Computed values

Within r2SCAN+U, hollandite RbCr₄O₈ is found to have a unit cell volume of 285.7 Å³ and a number of atoms in the cell of 26.